formula; space group; case; functional; result
PtS2; R-3m; As on S's site; r2SCAN+rVV10 with HSE06 band edges; "unpaired-electron count n_unp at a net charge of +1 0.00; unpaired-electron count n_unp at a net charge of 0 1; unpaired-electron count n_unp at a net charge of -1 0.00"
CrV2MoO6; R3; absolute temperature 600 K; r2SCAN+U; "cubic force at classical thermal amplitudes (% of harmonic) 21; percentage contribution of four-phonon processes to the scattering of heat-carrying phonons 4; percentage contribution of tunneling to thermal conductivity 5"